First-principles data

compound & symmetry & system & theory & remark & result \\
\hline
Ta4Re & I4/m & - & r2SCAN meta-GGA & - & crystallographic density D$_x$ 17.47 g/cm^3; average distance from each atom to its closest neighbor 2.763 Å; a-axis length 7.359 Å; c 3.195 Å; Re-site bond length averaged over the 8 nearest neighbours 2.763 Å \\
amorphous Si55Al24B21 oxynitride with 31% N & - & - & r2SCAN+rVV10 & a learned potential made the glass & dens. 2.518 g/cm^3; elastic modulus 107.548 GPa; average coordination number of the cations 3.802; average distance between bonded atoms 1.669 Å; formation energy -2.255 eV per atom \\
Al$_2$Mo$_3$O$_{12}$ & #167 & nonmagnetic calculation & r2SCAN meta-GGA & - & crystallographic density D$_x$ 3.25 g/cm^3; atomisation energy per atom 5.88 eV per atom \\
V$_6$AuSi & #200 & - & r2SCAN+rVV10 & - & crystallographic density D$_x$ 8.19 g/cm^3; energy above the lowest-energy combination of other phases 29 meV/atom; atomisation energy per atom 5.07 eV per atom; total DOS at the Fermi energy 0.85 per eV per atom \\